DFT results

Crystal	Symmetry	Theory	Result
cubic Ag₇Al	Fm3̄m, cubic	r²SCAN	unit cell volume 543.3 Å³; number of formula units Z 4; volume per atom 16.98 Å³
tetragonal Fr₂NiCl₄	I4/mmm, tetragonal	r2SCAN+U+rVV10	conventional cell volume (Z = 2) 424.6 Å³
orthorhombic TiWAl₄	F222, orthorhombic	GGA-PBE	cell volume (24 atoms) 383.6 Å³; volume per atom 15.98 Å³
tetragonal GaAl₂SbAs₂	I4̄m2, tetragonal	r²SCAN	unit-cell volume (Z = 2) 299.6 Å³
cubic Hf₄CN₃	Pm3̄m, cubic	GGA-PBEsol	volume of the conventional unit cell (8 atoms) 92.30 Å³
trigonal Mg₂VO₃	P3̄m1, trigonal	HSE	cell volume 56.82 Å³; number of atoms in the cell 6
orthorhombic Mg₄Pd₃Cu	Pmmm, orthorhombic	r²SCAN	cell volume 124.9 Å³; number of formula units Z 1
cubic CaCu₂In	Fm3̄m, cubic	r2SCAN-L	volume of the conventional unit cell 296.4 Å³; number of atoms in the cell 16
triclinic CsGeTaS₅	P1̄, triclinic	GGA-PBEsol	unit cell volume (16 atoms) 415.7 Å³; volume per atom 25.98 Å³
monoclinic SrCa₃Mg₄Si₈O₂₄	P2, monoclinic	r²SCAN	unit cell volume (40 atoms) 445.2 Å³; volume per atom 11.13 Å³
monoclinic CaPbTi₂O₆	Pc, monoclinic	r2SCAN+rVV10	volume of the unit cell (20 atoms) 233.4 Å³
trigonal Pd₂CuSn₂	P3̄m1, trigonal	HSE	unit cell volume 92.35 Å³; number of atoms in the cell 5
cubic K₂Sn₂O₃	-	r²SCAN	unit cell volume 584.4 Å³; number of formula units Z 4; volume per atom 20.87 Å³
Sc6Te2Se	C2/m	r²SCAN	unit cell volume 412.0 Å³; number of formula units Z 2
tetragonal BeZn₂CdTe₄	P4̄2m, tetragonal	r2SCAN+SOC	unit cell volume (8 atoms) 228.5 Å³
Ga8As7P	F-43m	r²SCAN	unit cell volume 1435 Å³; number of atoms in the cell 64
MnNi3N	Pmmm	r2SCAN+rVV10	unit cell volume 51.95 Å³; number of atoms in the cell 5
orthorhombic CaCdAsI	Pmm2, orthorhombic	PET-OMat-S+D3(BJ) (machine-learned potential)	unit-cell volume (4 atoms) 150.0 Å³
tetragonal Ru₂CoPtNi₂Al₆	I4mm, tetragonal	GGA-PBEsol	volume of the unit cell (24 atoms) 302.8 Å³
hexagonal TiHfZr₇	P6̄m2, hexagonal	GGA-PBEsol	volume of the conventional unit cell 192.4 Å³; number of atoms in the cell 9
orthorhombic FeCo₅Al₆	Cmmm, orthorhombic	r²SCAN	conventional cell volume (Z = 2) 270.7 Å³
Na4CaCd3Zr2O10	P1	HSE	cell volume V 256.8 Å³; number of atoms in the cell 20
Sn3CGe2	P3m1	r²SCAN	cell volume V (Z = 1) 146.4 Å³
L12 TiIr₃	-	SCAN	conventional cell volume 54.97 Å³; number of atoms in the cell 4